Computed values

[r2SCAN meta-GGA] TiMo2Fe2Ru4Zn2Sb (space group I4/mmm), (100) surface: surface energy per unit area = 2.1 J m-2
[r2SCAN meta-GGA] Fe₁₃Ge₂ (space group C2/m, No. 12), (010) facet: surface energy per unit area = 2.2 J m-2
[r2SCAN+U] Na₄FeO₄ (sodium ferrate(IV)) (space group P1̄, No. 2), (11̄2) facet, terminated by O (out of Na₄O₄) over Na (out of Na₂FeO₂), NaFeO₂ (out of Na₂FeO₂), Na₄O₃ (out of Na₄O₄) and Na₂FeO₂: surface energy per unit area = 0.7 J m-2
[r2SCAN meta-GGA] Ni₃Pb₂S₂ (space group R3̄m, No. 166), (0001) facet, terminated by a half-occupied layer of Pb over S: surface energy per unit area = 0.4 J m-2
[r2SCAN meta-GGA] Bi16Sc15ZrS48 (space group R3), (1-11) surface: surface energy per unit area = 0.7 J m-2
[r2SCAN+SOC] Cu₇Pd₂ (space group P3̄1m, No. 162), (112̄0) facet, 6.8 Å slab (remark: doubtful: it includes the strain energy of another functional's geometry): surface energy per unit area = 1.7 J m-2
[r2SCAN+rVV10] Ag₂Se₄SiZn (space group Pc, No. 7), (032) facet (remark: perhaps lowered by a distortion): surface energy per unit area = 0.4 J m-2
[GGA-PBEsol] In₆MgNiSr₂ (space group P3̄m1, No. 164), (101̄0) facet, 12.0 Å slab (remark: doubtful: the cells may differ in a second way, such as a distortion that only some of them made, so their differences needn't come from the stated change): surface energy per unit area = 0.6 J m-2
[r2SCAN+rVV10] BeCdTe₂ (space group Pna2₁, No. 33), (100) facet: surface energy per unit area = 0.4 J m-2
[r2SCAN meta-GGA] IrO₅V (space group C2/c, No. 15), (110) facet, terminated by a half-occupied layer of O over V, O, a half-occupied layer of O and O: surface energy per unit area = 0.9 J m-2
[PET-OMat-S (machine-learned potential)] BaGeNi (space group P4/nmm, No. 129), (101) facet, 11.3 Å slab: surface energy per unit area = 0.4 J m-2
[GGA-PBEsol] NiPtBi2 (space group P-3m1), (11-20) surface, 10.7 Å film: surface energy per unit area = 0.9 J m-2
[r2SCAN+rVV10] Cs2HfO3 (space group Cmcm), (311) surface: surface energy per unit area = 0.6 J m-2
[HSE06 hybrid DFT] Al₂Cs₂P₂S (space group C2/m, No. 12), (010) facet, 5.9 Å slab: surface energy per unit area = 0.4 J m-2
[r2SCAN meta-GGA] B1 sodium hydride, (110) facet, terminated by NaH over NaH: surface energy per unit area = 0.5 J m-2
[HSE06 hybrid DFT] Fe₄Mn (space group R3̄m, No. 166), (0001) facet, 4.0 Å slab (remark: doubtful: it includes the strain energy of another functional's geometry): surface energy per unit area = 2.2 J m-2
[r2SCAN meta-GGA] W24Mo7Sn (space group Fm-3m), (111) surface: surface energy per unit area = 3.2 J m-2
[r2SCAN meta-GGA] NbPdSi (space group Pnma), (100) surface, ending in Nb over Pd: surface energy per unit area = 2.5 J m-2
[r2SCAN meta-GGA] vanadium(IV) oxide(M1) (space group P2₁/c, No. 14), (010) facet, terminated by O over V: surface energy per unit area = 0.7 J m-2
[r2SCAN+rVV10] PtRb₂Te₂ (space group Immm, No. 71), (010) facet: surface energy per unit area = 0.5 J m-2
[r2SCAN meta-GGA] SrCo2GeN (space group Cmcm), (001) surface, ending in half a plane of SrGe over Co: surface energy per unit area = 1.5 J m-2
[r2SCAN meta-GGA] alpha-MoSi2 (space group I4/mmm), (001) surface, ending in Si over Mo: surface energy per unit area = 2.5 J m-2
[r2SCAN meta-GGA] CuS₃ScSn (space group Pnma, No. 62), (001) facet: surface energy per unit area = 0.2 J m-2
[r2SCAN+rVV10] cotunnite-type SrH2 (space group Pnma), (100) surface: surface energy per unit area = 0.6 J m-2
[r2SCAN meta-GGA] HfO₆Si₂ (space group C2/c, No. 15), (110) facet: surface energy per unit area = 1.0 J m-2
[r2SCAN meta-GGA] Be₈Ge₁₅N₃₂TiZn₈ (space group P4̄, No. 81), (101) facet: surface energy per unit area = 2.1 J m-2
[r2SCAN meta-GGA] N₃ScW (space group P2₁/m, No. 11), (001) facet, terminated by N over W: surface energy per unit area = 0.5 J m-2
[r2SCAN meta-GGA] C₂NO₃Zr₆ (space group C2/m, No. 12), (131) facet, terminated by C2NO3Zr6 over C2NO3Zr6: surface energy per unit area = 1.6 J m-2
[HSE06 hybrid DFT] Cu₄InPd₇ (space group P1̄, No. 2), (001) facet, 6.6 Å slab (remark: doubtful: it includes the strain energy of another functional's geometry): surface energy per unit area = 1.3 J m-2
[r2SCAN meta-GGA] Ga₅KP₆Sn (space group P3m1, No. 156), (0001) facet (remark: may be polar): surface energy per unit area = 0.4 J m-2
[r2SCAN meta-GGA] BBrC₃CsF₉ (space group P2₁3, No. 198), (110) facet, terminated by F (out of CF) over a half-occupied layer of F, a half-occupied layer of F, a half-occupied layer of F, F, C (out of CF) and C: surface energy per unit area = 0.1 J m-2
[r2SCAN meta-GGA] MgO₆Sr₂Te (space group R3̄, No. 148), (0001) facet: surface energy per unit area = 1.4 J m-2